Simulation summary

Task: estimate the r2SCAN result for SrSbO2F (P21/m, no. 11).
Answer: mean phonon frequency ⟨ω⟩ for Sr atoms 140 cm-1, mean phonon frequency ⟨ω⟩ for Sb atoms 163 cm-1, mean phonon frequency ⟨ω⟩ for O atoms 404 cm-1 and mean phonon frequency ⟨ω⟩ for F atoms 222 cm-1

Q: What does r2SCAN+U give for Co2Pd2O7 (Fd-3m)?
A: The mean phonon frequency ⟨ω⟩ for Co atoms is 185 cm-1, the mean phonon frequency ⟨ω⟩ for Pd atoms is 269 cm-1 and the mean phonon frequency ⟨ω⟩ for O atoms is 460 cm-1.

Task: estimate the r2SCAN+U result for PbFeO(BO3) (Pnma, no. 62).
Answer: mean phonon frequency ⟨ω⟩ for Pb atoms 87 cm-1, mean phonon frequency ⟨ω⟩ for Fe atoms 244 cm-1, mean phonon frequency ⟨ω⟩ for B atoms 878 cm-1 and mean phonon frequency ⟨ω⟩ for O atoms 470 cm-1

Q: What does r2SCAN+rVV10 give for GeSb2Te4 (Pbam)?
A: The mean phonon frequency ⟨ω⟩ for Ge atoms is 114 cm-1, the mean phonon frequency ⟨ω⟩ for Sb atoms is 99 cm-1 and the mean phonon frequency ⟨ω⟩ for Te atoms is 89 cm-1.

Q: What does r2SCAN give for LiNbF6 (lithium hexafluoroniobate) (R-3, no. 148)?
A: The mean phonon frequency ⟨ω⟩ for Li atoms is 327 cm-1, the mean phonon frequency ⟨ω⟩ for Nb atoms is 271 cm-1 and the mean phonon frequency ⟨ω⟩ for F atoms is 301 cm-1.

Q: What does r2SCAN give for RbLa2NbO6 (C2/m, no. 12)?
A: The mean phonon frequency ⟨ω⟩ for Rb atoms is 105 cm-1, the mean phonon frequency ⟨ω⟩ for La atoms is 136 cm-1, the mean phonon frequency ⟨ω⟩ for Nb atoms is 272 cm-1 and the mean phonon frequency ⟨ω⟩ for O atoms is 387 cm-1.

Q: What does r2SCAN give for K4UO2(PO4)2 (P42/nmc)?
A: The mean phonon frequency ⟨ω⟩ for K atoms is 117 cm-1, the mean phonon frequency ⟨ω⟩ for U atoms is 160 cm-1, the mean phonon frequency ⟨ω⟩ for P atoms is 623 cm-1 and the mean phonon frequency ⟨ω⟩ for O atoms is 447 cm-1.

Q: What does r2SCAN give for brownmillerite-type dicalcium aluminate?
A: The mean phonon frequency ⟨ω⟩ for Ca atoms is 238 cm-1, the mean phonon frequency ⟨ω⟩ for Al atoms is 440 cm-1 and the mean phonon frequency ⟨ω⟩ for O atoms is 455 cm-1.

Task: estimate the r2SCAN+rVV10 result for InSnTe3 (C2/m, no. 12).
Answer: mean phonon frequency ⟨ω⟩ for In atoms 93 cm-1, mean phonon frequency ⟨ω⟩ for Sn atoms 95 cm-1 and mean phonon frequency ⟨ω⟩ for Te atoms 86 cm-1

Q: What does r2SCAN+rVV10 give for La2ZnSe4 (Fd-3m, no. 227)?
A: The mean phonon frequency ⟨ω⟩ for La atoms is 108 cm-1, the mean phonon frequency ⟨ω⟩ for Zn atoms is 117 cm-1 and the mean phonon frequency ⟨ω⟩ for Se atoms is 122 cm-1.

Q: What does r2SCAN give for Cu2MgSiSe2S2 (C2)?
A: The mean phonon frequency ⟨ω⟩ for Cu atoms is 115 cm-1, the mean phonon frequency ⟨ω⟩ for Mg atoms is 239 cm-1, the mean phonon frequency ⟨ω⟩ for Si atoms is 367 cm-1, the mean phonon frequency ⟨ω⟩ for Se atoms is 159 cm-1 and the mean phonon frequency ⟨ω⟩ for S atoms is 274 cm-1.

Q: What does r2SCAN+rVV10 give for Ba3Cu2Zn2As4 (P-3m1, no. 164)?
A: The mean phonon frequency ⟨ω⟩ for Ba atoms is 91 cm-1, the mean phonon frequency ⟨ω⟩ for Cu atoms is 128 cm-1, the mean phonon frequency ⟨ω⟩ for Zn atoms is 125 cm-1 and the mean phonon frequency ⟨ω⟩ for As atoms is 148 cm-1.

Task: estimate the r2SCAN result for PbSe2O5 (P21/c).
Answer: mean phonon frequency ⟨ω⟩ for Pb atoms 66 cm-1, mean phonon frequency ⟨ω⟩ for Se atoms 242 cm-1 and mean phonon frequency ⟨ω⟩ for O atoms 394 cm-1

Task: estimate the r2SCAN result for CaLaO2(O2) (Cm, no. 8).
Answer: average phonon wavenumber 286 cm-1, Debye temperature from the mean phonon frequency 549 K, width of the widest forbidden frequency range between phonon bands 552 cm-1, zero-point vibrational energy 53.2 meV atom⁻¹ and constant-volume specific heat capacity at 298 K 0.517 J g⁻¹ K⁻¹

Q: What does r2SCAN+rVV10 give for buckhornite (Pb2BiAuTe2S3)?
A: The mean phonon frequency ⟨ω⟩ for Pb atoms is 55 cm-1, the mean phonon frequency ⟨ω⟩ for Bi atoms is 70 cm-1, the mean phonon frequency ⟨ω⟩ for Au atoms is 95 cm-1, the mean phonon frequency ⟨ω⟩ for Te atoms is 98 cm-1 and the mean phonon frequency ⟨ω⟩ for S atoms is 196 cm-1.

Q: What does r2SCAN+rVV10 give for orpiment (diarsenic trisulfide) (P21/c, no. 14)?
A: The mean phonon frequency ⟨ω⟩ for As atoms is 168 cm-1 and the mean phonon frequency ⟨ω⟩ for S atoms is 236 cm-1.

Q: What does r2SCAN+rVV10 give for RbCuThS3 (Cmcm, no. 63)?
A: The mean phonon frequency ⟨ω⟩ for Rb atoms is 76 cm-1, the mean phonon frequency ⟨ω⟩ for Cu atoms is 114 cm-1, the mean phonon frequency ⟨ω⟩ for Th atoms is 104 cm-1 and the mean phonon frequency ⟨ω⟩ for S atoms is 232 cm-1.

Q: What does r2SCAN give for SnGe (F-43m, no. 216)?
A: The mean phonon frequency ⟨ω⟩ for Sn atoms is 129 cm-1 and the mean phonon frequency ⟨ω⟩ for Ge atoms is 174 cm-1.

Task: estimate the r2SCAN result for Tb2FeC4 (Ibam, no. 72).
Answer: average phonon wavenumber 422 cm-1, Debye temperature from the mean phonon frequency 809 K, width of the widest forbidden frequency range between phonon bands 613 cm-1, zero-point vibrational energy 78.4 meV atom⁻¹ and constant-volume specific heat capacity at 298 K 0.297 J g⁻¹ K⁻¹

Q: What does r2SCAN+U give for K4U3MoO12 (I4/mmm, no. 139)?
A: The average phonon wavenumber is 261 cm-1, the Debye temperature from the mean phonon frequency is 501 K, the width of the widest forbidden frequency range between phonon bands is 0 cm-1, the zero-point vibrational energy is 48.5 meV atom⁻¹ and the constant-volume specific heat capacity at 298 K is 0.368 J g⁻¹ K⁻¹.

Q: What does r2SCAN+rVV10 give for BaAg2GeSe4 (I222, no. 23)?
A: The mean phonon frequency ⟨ω⟩ for Ag atoms is 73 cm-1, the mean phonon frequency ⟨ω⟩ for Ba atoms is 79 cm-1, the mean phonon frequency ⟨ω⟩ for Ge atoms is 203 cm-1 and the mean phonon frequency ⟨ω⟩ for Se atoms is 137 cm-1.

Task: estimate the r2SCAN+rVV10 result for gamma-germanium monoselenide (P63mc, no. 186).
Answer: mean phonon frequency ⟨ω⟩ for Ge atoms 141 cm-1 and mean phonon frequency ⟨ω⟩ for Se atoms 136 cm-1

Task: estimate the r2SCAN result for IrVO5 (C2/c, no. 15).
Answer: average phonon wavenumber 409 cm-1, Debye temperature from the mean phonon frequency 784 K, width of the widest forbidden frequency range between phonon bands 202 cm-1, zero-point vibrational energy 76.0 meV atom⁻¹ and constant-volume specific heat capacity at 298 K 0.387 J g⁻¹ K⁻¹

Task: estimate the r2SCAN result for Ba2CuScO4 (P4/mmm, no. 123).
Answer: mean phonon frequency ⟨ω⟩ for Ba atoms 101 cm-1, mean phonon frequency ⟨ω⟩ for Cu atoms 181 cm-1, mean phonon frequency ⟨ω⟩ for Sc atoms 291 cm-1 and mean phonon frequency ⟨ω⟩ for O atoms 358 cm-1

Q: What does r2SCAN+rVV10 give for IrSe2F (R3m, no. 160)?
A: The mean phonon frequency ⟨ω⟩ for Ir atoms is 155 cm-1, the mean phonon frequency ⟨ω⟩ for Se atoms is 209 cm-1 and the mean phonon frequency ⟨ω⟩ for F atoms is 235 cm-1.

Task: estimate the r2SCAN result for BaH2TeO2F4 (Pmn21).
Answer: mean phonon frequency ⟨ω⟩ for Ba atoms 94 cm-1, mean phonon frequency ⟨ω⟩ for H atoms 1656 cm-1, mean phonon frequency ⟨ω⟩ for Te atoms 177 cm-1, mean phonon frequency ⟨ω⟩ for O atoms 440 cm-1 and mean phonon frequency ⟨ω⟩ for F atoms 239 cm-1

Q: What does r2SCAN+rVV10 give for C4H8CuF2N2O2 (P21/c, no. 14)?
A: The mean phonon frequency ⟨ω⟩ for N atoms is 689 cm-1, the mean phonon frequency ⟨ω⟩ for H atoms is 1690 cm-1, the mean phonon frequency ⟨ω⟩ for Cu atoms is 194 cm-1, the mean phonon frequency ⟨ω⟩ for C atoms is 845 cm-1, the mean phonon frequency ⟨ω⟩ for O atoms is 452 cm-1 and the mean phonon frequency ⟨ω⟩ for F atoms is 240 cm-1.

Task: estimate the r2SCAN+U+rVV10 result for RbNiBr3 (rubidium nickel tribromide) (P63/mmc, no. 194).
Answer: mean phonon frequency ⟨ω⟩ for Rb atoms 54 cm-1, mean phonon frequency ⟨ω⟩ for Ni atoms 159 cm-1 and mean phonon frequency ⟨ω⟩ for Br atoms 105 cm-1

Task: estimate the r2SCAN+rVV10 result for C14H14Cu2I2N4 (P-1).
Answer: mean phonon frequency ⟨ω⟩ for Cu atoms 135 cm-1, mean phonon frequency ⟨ω⟩ for C atoms 856 cm-1, mean phonon frequency ⟨ω⟩ for N atoms 730 cm-1, mean phonon frequency ⟨ω⟩ for H atoms 1669 cm-1 and mean phonon frequency ⟨ω⟩ for I atoms 69 cm-1

Task: estimate the r2SCAN+rVV10 result for Cu2HgSiTe3Se (Cm, no. 8).
Answer: average phonon wavenumber 142 cm-1, Debye temperature from the mean phonon frequency 271 K, width of the widest forbidden frequency range between phonon bands 132 cm-1, zero-point vibrational energy 26.3 meV atom⁻¹ and constant-volume specific heat capacity at 298 K 0.232 J g⁻¹ K⁻¹

Q: What does r2SCAN give for Na3Gd(BO3)2 (P21/c, no. 14)?
A: The mean phonon frequency ⟨ω⟩ for Na atoms is 194 cm-1, the mean phonon frequency ⟨ω⟩ for Gd atoms is 139 cm-1, the mean phonon frequency ⟨ω⟩ for B atoms is 902 cm-1 and the mean phonon frequency ⟨ω⟩ for O atoms is 458 cm-1.

Task: estimate the r2SCAN+rVV10 result for Ca2InAlSe5 (Cmc21).
Answer: mean phonon frequency ⟨ω⟩ for Ca atoms 144 cm-1, mean phonon frequency ⟨ω⟩ for In atoms 112 cm-1, mean phonon frequency ⟨ω⟩ for Al atoms 316 cm-1 and mean phonon frequency ⟨ω⟩ for Se atoms 134 cm-1